Calculated properties

compound, space group, theory, N(E_F) [per eV per atom]
La3Rh7P4, C2/m, r2SCAN, 0.64
VZn2In, P4/mmm, r2SCAN, 0.33
V4Ru3Ir, Pmmm, r2SCAN, 1.08
Ir4InSb12, Im-3, r2SCAN, 0.35
Ba2InGe2, P4/mbm, r2SCAN, 0.55
Y5Al4, P21/c, r2SCAN, 0.76
Ca2Rh3Al9, C2/c, r2SCAN, 0.37
ZrAu2, I4/mmm, r2SCAN, 0.34
BaHg3Sb, I4mm, r2SCAN+rVV10, 0.18
BaIn2Si2, Cmcm, r2SCAN, 0.19
NbRh3Al2, P4/mmm, r2SCAN, 0.31
YPuAs2, R-3m, r2SCAN, 0.087
CaLaPdGa, Amm2, r2SCAN, 0.85
Mg4ZrZn5, P4/mmm, r2SCAN, 0.31
Zr2IrCu, P21/m, r2SCAN, 0.51
Ca4MgPt, F-43m, r2SCAN, 0.70
MgZnAl4, Pmmm, r2SCAN, 0.37
Gd8Sn3O8, C2/m, r2SCAN, 0.055
Ca2Rh2Ge, C2/c, r2SCAN, 0.42
MgV5Ru6, Immm, r2SCAN, 0.78
NbNiSi2, P4/nmm, r2SCAN, 0.34
Ir2Pt, Immm, r2SCAN, 1.19
Pd5Cu2Au5, C2/m, r2SCAN, 0.41
Ba2PtIn6, P-3m1, r2SCAN, 0.57